First-principles data

formula	symmetry	method	result
Ti₈Si₅Ge₃	Cm, No. 8	MACE-MPA-0 (machine-learned potential)	conventional cell volume 488.5 Å³; number of atoms in the cell 32; volume per atom 15.27 Å³
GaP	-	r2SCAN+D4	cell volume (8 atoms) 160.4 Å³
GaNiSi₂O₆	R3, No. 146	r2SCAN meta-GGA	unit cell volume (hexagonal axes) 279.7 Å³; number of formula units Z 3
TmLiKF₅	P2₁/c, No. 14	r2SCAN meta-GGA	cell volume V (Z = 4) 417.9 Å³; volume per atom 13.06 Å³
CaBi2Nb2O9	Cmc21	r2SCAN+rVV10	unit-cell volume (Z = 4) 735.8 Å³; volume per atom 13.14 Å³
MnGaO3	Pmma	r2SCAN meta-GGA	cell volume V 110.1 Å³; number of formula units Z 2
BiRbSiS₄	P2₁/c, No. 14	r2SCAN+rVV10	volume of the unit cell (28 atoms) 734.2 Å³
V2FeB2	P4/mbm	r2SCAN meta-GGA	volume of the unit cell 93.70 Å³; number of formula units Z 2
tetragonal GaAgS₂	-	SCAN	unit cell volume 341.8 Å³; number of formula units Z 4
In4Ga4AsP7	Pm	PET-OMAD-S+D3(BJ) (machine-learned potential)	cell volume (16 atoms) 356.9 Å³
WNi₃Sm₄O₁₂	P1̄, No. 2	HSE06 hybrid DFT	conventional cell volume 237.8 Å³; number of formula units Z 1
MoWB₂	Pmc2₁, No. 26	r2SCAN meta-GGA	unit-cell volume 82.80 Å³; number of formula units Z 2; volume per atom 10.35 Å³
MgIn₂SiSn₂	Ibam, No. 72	DFT (PBEsol)	unit cell volume 591.2 Å³; number of formula units Z 4
Rh₂NiMn₃As₃	Amm2, No. 38	r2SCAN meta-GGA	volume of the unit cell (Z = 2) 262.3 Å³
Ni₁₃Pr₃B₂	P6/mmm, No. 191	r2SCAN meta-GGA	unit cell volume (18 atoms) 236.5 Å³; volume per atom 13.14 Å³
AgLaAlCa	P4mm, No. 99	DFT (PBEsol)	volume of the conventional unit cell (4 atoms) 101.4 Å³
Fe₅Mn₂Ta	I4/mmm, No. 139	r2SCAN meta-GGA	cell volume (Z = 2) 207.4 Å³
LuSiGeNbO₈	I4̄m2, No. 119	r2SCAN meta-GGA	conventional cell volume (24 atoms) 271.2 Å³
ZnCu₃Ti	Cmcm, No. 63	r2SCAN meta-GGA	unit cell volume (20 atoms) 255.2 Å³
CoGe2NiSi4	Pm	MACE-MPA-0 (machine-learned potential)	cell volume (Z = 1) 121.6 Å³
Zr₃Se₂Br₆	P3̄m1, No. 164	r2SCAN+rVV10	unit cell volume (Z = 1) 306.1 Å³
NaSbO₄H₂	Pnc2, No. 30	r2SCAN+rVV10	unit cell volume (16 atoms) 156.2 Å³
HfGeO₄	Cmmm, No. 65	MACE-MPA-0 (machine-learned potential)	volume of the unit cell (Z = 2) 134.3 Å³; volume per atom 11.20 Å³
Ni₂Ge	P6₃/mmc, No. 194	DFT-LDA	unit-cell volume (Z = 2) 66.52 Å³
In4PAsSb2	P-4m2	r2SCAN meta-GGA	unit cell volume 248.4 Å³; number of formula units Z 1
NiLuP	P6₃/mmc, No. 194	r2SCAN meta-GGA	cell volume V 191.2 Å³; number of atoms in the cell 12
KNaHI	P4mm	SevenNet-l3i5+D3(BJ) (machine-learned potential)	conventional cell volume 123.6 Å³; number of atoms in the cell 4
CoTa	Pmma, No. 51	PET-OMat-S (machine-learned potential)	volume of the conventional unit cell 56.78 Å³; number of atoms in the cell 4; volume per atom 14.19 Å³
AlBPSb	P3m1, No. 156	DFT-LDA	cell volume V (4 atoms) 76.34 Å³; volume per atom 19.08 Å³
KSeO₄	P1̄, No. 2	HSE06 hybrid DFT	volume of the conventional unit cell (Z = 2) 218.9 Å³
AlCu₃Ti	Cmcm, No. 63	DFT (PBEsol)	volume of the unit cell (Z = 4) 256.7 Å³; volume per atom 12.83 Å³
Al₃Ti₉C₂N	P3̄m1, No. 164	r2SCAN meta-GGA	unit cell volume 214.7 Å³; number of formula units Z 1